| crystal | space group | theory | result |
|---|---|---|---|
| MoSi2-type Zr₂Pd | I4/mmm, tetragonal | PBEsol | volume of the unit cell (Z = 2) 116.5 Å³; volume per atom 19.42 Å³ |
| tetragonal RhCu₂Au intermetallic | P4/mmm, tetragonal | r2SCAN | volume of the unit cell 54.28 Å³; number of atoms in the cell 4 |
| orthorhombic Hf₄CO | Cmmm, orthorhombic | MACE-MPA-0 (machine-learned potential) | volume of the unit cell 189.9 Å³; number of atoms in the cell 12; volume per atom 15.82 Å³ |
| triclinic barium nickel vanadium fluoride Ba₂Ni₂VF₁₂ | P-1, triclinic | PBE+U | volume of the unit cell 238.2 Å³; number of formula units Z 1 |
| HfW3C2As2 | P3m1 | MACE-MPA-0 (machine-learned potential) | volume of the unit cell 108.7 Å³; number of formula units Z 1 |
| rhombohedral COS (carbonyl sulfide) | R3m, rhombohedral | optPBE-vdW | volume of the unit cell (hexagonal axes) 194.5 Å³; number of formula units Z 3 |
| monoclinic lead tin sulfide PbSnS₂ | Cm, monoclinic | BEEF-vdW | volume of the unit cell 226.5 Å³; number of formula units Z 2 |
| HfTiSi2 | P21/m | PBE | volume of the unit cell 128.7 Å³; number of atoms in the cell 8 |
| rhombohedral CuZnSTe | R3m, rhombohedral | MACE-MPA-0 (machine-learned potential) | volume of the unit cell (hexagonal axes) 277.3 Å³; number of formula units Z 3 |
| triclinic Li₆Ni₃Fe₅CrO₁₅ | P-1, triclinic | r2SCAN+U | volume of the unit cell 541.2 Å³; number of atoms in the cell 60 |
| orthorhombic cesium bismuth selenide CsBi₃Se₅ | Pnma, orthorhombic | r2SCAN+D4 | volume of the unit cell (36 atoms) 1178 Å³ |
| rhombohedral WPd₄ intermetallic | R-3m, rhombohedral | EAM (force field) | volume of the unit cell (hexagonal axes, Z = 3) 232.5 Å³; volume per atom 15.50 Å³ |
| monoclinic lanthanum silver telluride LaAg₅Te₄ | C2/m, monoclinic | PET-OMAD-S (machine-learned potential) | volume of the unit cell 537.8 Å³; number of atoms in the cell 20 |
| willemite-II silicon nitride | I-43d, cubic | PBEsol | volume of the unit cell (28 atoms) 271.5 Å³ |
| tetragonal barium samarium copper oxide BaSm₂CuO₅ | P4/mbm, tetragonal | r2SCAN | volume of the unit cell 254.2 Å³; number of atoms in the cell 18; volume per atom 14.12 Å³ |
| trigonal Hf₃VS₂Se₆ | P3m1, trigonal | rev-vdW-DF2 | volume of the unit cell (Z = 1) 274.8 Å³ |
| Sr2CdIn3 | Cm | PBEsol | volume of the unit cell 341.2 Å³; number of atoms in the cell 12; volume per atom 28.43 Å³ |
| NaTlS | P4/nmm | HSE06 | volume of the unit cell 155.1 Å³; number of formula units Z 2; volume per atom 25.85 Å³ |
| trigonal gallium aluminum antimonide GaAl₂Sb₃ | P3m1, trigonal | r2SCAN+D3(BJ)-ATM | volume of the unit cell (6 atoms) 173.4 Å³ |
| rhombohedral BiSbSeTe₂ | R3m, rhombohedral | PET-MAD-S 1.6+D3(BJ) (machine-learned potential) | volume of the unit cell (hexagonal axes) 475.9 Å³; number of formula units Z 3 |
| InGa3O6 | Cm | PBEsol | volume of the unit cell (20 atoms) 233.0 Å³ |
| tetragonal lanthanum copper silicide LaCu₅Si | I4/mcm, tetragonal | r2SCAN | volume of the unit cell 440.2 Å³; number of atoms in the cell 28 |
| monoclinic lanthanum yttrium rhodium carbide LaY₂Rh₃C₆ | C2, monoclinic | HSE06 | volume of the unit cell 331.1 Å³; number of atoms in the cell 24; volume per atom 13.80 Å³ |
| tetragonal palladium germanide Pd₂Ge | P4/nmm, tetragonal | HISS | volume of the unit cell 91.45 Å³; number of formula units Z 2; volume per atom 15.24 Å³ |